Simulation summary

Q: What does PBEsol+DMFT give for tetragonal CHf$_{4}$MoN$_{4}$ in I4mm?
A: The electronic specific heat coefficient is 11.55 mJ/(mol K²).

Task: estimate the PBEsol+DMFT result for cubic B$_{6}$Co$_{21}$Ga$_{2}$ in Fm-3m.
Answer: electronic specific heat coefficient 219.94 mJ/(mol K²)

Task: estimate the PBEsol+DMFT result for cubic Hf$_{6}$NiPt in Pm-3.
Answer: electronic specific heat coefficient 28.120 mJ/(mol K²)

Q: What does PBEsol+DMFT give for hexagonal N$_{5}$Nb$_{2}$V$_{3}$ in P-6m2?
A: The electronic specific heat coefficient is 2.40 mJ/(mol K²).

Q: What does PBEsol+DMFT give for tetragonal Co$_{3}$Ta in I4/mmm?
A: The electronic specific heat coefficient is 27.184 mJ/(mol K²).

Q: What does PBEsol+DMFT give for a 2D sheet of hexagonal GeNi$_{3}$Te$_{2}$ in P6$_{3}$/mmc (1 layer)?
A: The electronic specific heat coefficient is 9.150 mJ/(mol K²).

Task: estimate the PBEsol+DMFT result for tetragonal RhTa in P4/mmm.
Answer: electronic specific heat coefficient 3.592 mJ/(mol K²)

Task: estimate the PBEsol+DMFT result for monoclinic SiTiZn$_{2}$ in C2/m.
Answer: electronic specific heat coefficient 2.916 mJ/(mol K²)